r2SCAN with spin–orbit coupling gives positive charge carriers (holes) in CuPN2 in I-42d, #122 a highest power factor over relaxation time (300 K) of 22 ×10¹⁰ W/(m K² s), a highest power factor over relaxation time (600 K) of 24 ×10¹⁰ W/(m K² s) and a highest power factor over relaxation time (900 K) of 21 ×10¹⁰ W/(m K² s).